DFT results

Within DFT-HSE06, Ag in an interstitial position (Agᵢ) in a-La₀.₁₈₁₈Hf₀.₁₈₁₈O₀.₆₃₆₄ (remark: this method missed its lab check; a learned potential made the glass; often inside a band) is found to have a standard deviation over sites of the vertical level above valence band (charge +2 to +3) of 0.08 eV and a standard deviation over sites of the vertical level above valence band (charge +1 to +2) of 0.17 eV.

A vacant Hf site (VHf) in a-Hf₀.₃₃₃₃O₀.₆₆₆₇ was studied in DFT-HSE06 (remark: this method missed its lab check; a learned potential made the glass; only 2 of 6 sites gave a value), where its standard deviation over sites of the vertical level above valence band (charge -4 to -3) equals 0.14 eV.

Br in an interstitial position (Brᵢ) in a-Ta₀.₂₈₅₇O₀.₇₁₄₃ was studied in DFT-HSE06 (remark: this method missed its lab check; a learned potential made the glass), where its standard deviation over sites of the vertical level above valence band (charge 0 to +1) equals 0.45 eV, its standard deviation over sites of the vertical level above valence band (charge 0 to -1) equals 0.31 eV and its standard deviation over sites of the vertical level above valence band (charge -1 to 0) equals 0.36 eV.

A Re substitutional on Ti (ReTi) in a-Ti₀.₃₃₃₃O₀.₆₆₆₇ was studied in DFT-HSE06 (remark: this method missed its lab check; a learned potential made the glass), where its standard deviation over sites of the vertical level above valence band (charge +3 to +2) equals 0.23 eV, its standard deviation over sites of the vertical level above valence band (charge +2 to +3) equals 0.15 eV, its standard deviation over sites of the vertical level above valence band (charge +2 to +1) equals 0.13 eV, its standard deviation over sites of the vertical level above valence band (charge +1 to +2) equals 0.28 eV and its standard deviation over sites of the vertical level above valence band (charge 0 to +1) equals 0.16 eV.

Within DFT-HSE06, a vacant O site (VO) in a-Zr₀.₃₃₃₃O₀.₆₆₆₇ (remark: this method missed its lab check; a learned potential made the glass; only 5 of 12 sites gave a value) is found to have a standard deviation over sites of the vertical level above valence band (charge -2 to -1) of 0.24 eV.

Al on Si's site in amorphous Si4O5N2 was studied in DFT-HSE06 (remark: this method missed its lab check in oxides; a learned potential made the glass; HSE06 spreads holes too much in silica), where its standard deviation over sites of the vertical level above valence band (charge 0 to -1) equals 0.26 eV.